tetragonal CaSnO2 [P4mm, no. 99] by optB88-vdW → unit cell volume (Z = 1) 73.11 Å³, volume per atom 18.28 Å³
cubic U2Rh6B [Fm-3m, no. 225] by DFT-r2SCAN → unit cell volume (36 atoms) 549.0 Å³, volume per atom 15.25 Å³